Simulation summary

Formula  Theory  Remark  Valence-band edge of the film above that of the substrate [eV]  Conduction-band edge of the film above that of the substrate [eV]
I-42d CuGaS2(110) on I-42d ZnGeP2(110)  r2SCAN+rVV10 with dielectric-dependent hybrid r2SCAN band edges  not checked against measurements  -0.28  0.13
film of tetragonal GeO₂(100) on Sc₂Si₂O₇(010), fit 2  r2SCAN+rVV10 with HSE06 band edges  -  -2.38  -5.02
film of AcBr₃(10-11) on KLuS₂(10-14)  r2SCAN+rVV10 with HSE06 band edges  -  -1.69  -0.04
F-43m BeS(110) on I4/mmm BaO2(001)  r2SCAN+rVV10 with HSE06 band edges  -  -0.535  -0.313